First-principles data

At the r2SCAN level, intermetallic ScFe6Al6 in Immm, no. 71 shows an atomic volume of 14 A^3/atom.
According to r2SCAN, ScAgZn4 in P6/mmm has a Sc 3d PDOS at E_F (states/eV/Sc atom) of 1.23, an Ag 4d PDOS at E_F (states/eV/Ag atom) of 0.052 and a Zn 3d PDOS at E_F (states/eV/Zn atom) of 0.009.
At the r2SCAN shifted to the HSE06 gap level, CdPb6TeO10 in C222_1, no. 20 shows an energy at which direct absorption first reaches 1 per micrometre of 3.36 eV, a calculated onset–gap separation (E_onset − E_gap) of 0.30 eV, an energy at which direct absorption first reaches 10 per micrometre of 3.85 eV, an absorption coefficient at 589 nm from direct transitions of 0.00 per μm and a theoretical maximum power conversion efficiency of a 0.5 μm thick solar cell from direct absorption of 1.7 %.
At the r2SCAN+rVV10 level, the Co2Al9 (101)/Li2O (111) interface shows a d_min (film–substrate) of 1.81 Å and an interface dipole Δ of 2.90 eV.